[spin-polarised G0W0 from HSE06] Li2CoMn3O8 (R-3m, no. 166): margin from the conduction edge up to the lowest empty d level by G0W0 from HSE06 = 0.00 eV
[spin-polarised G0W0 from HSE06] wurtzite manganese(II) oxide (P63mc, no. 186), start: HSE06: margin from the conduction edge up to the lowest empty d level by G0W0 from HSE06 = 3.49 eV
[spin-polarised G0W0 from HSE06] RbLiMnO2 (Amm2), start: HSE06: margin from the conduction edge up to the lowest empty d level by G0W0 from HSE06 = 1.82 eV